Computed values

formula & space group & theory & net magnetic moment [μB per formula unit] \\
\hline
barium gadolinium niobium oxide (Ba2GdNbO6) & I4/m & HSE & 7.0 \\
Rb6In23Sb17 & P3 & r2SCAN+rVV10 & 0.00 \\
Fe4O3(PO4)2 & P-1 & GGA-PBE & 0.00 \\
Mo1 S1 Se1 & P3m1 & r2SCAN+rVV10 & 0.00 \\